Simulation summary

PtIr₅ (space group #65) was studied in HSE06, where its volume of the unit cell (Z = 2) equals 170.0 Å³ and its volume per atom equals 14.17 Å³.

Au₂Ba₆AsI₃ (space group #12) was studied in r2SCAN+rVV10, where its volume of the unit cell (24 atoms) equals 987.6 Å³.

body-centered cubic Ni was studied in PET-OMat-S (machine-learned potential), where its volume of the unit cell equals 21.66 Å³, its number of atoms in the cell equals 2 and its volume per atom equals 10.83 Å³.

AuK₂H (space group #166) was studied in HSE06, where its volume of the unit cell (hexagonal axes) equals 368.4 Å³, its number of formula units Z equals 3 and its volume per atom equals 30.70 Å³.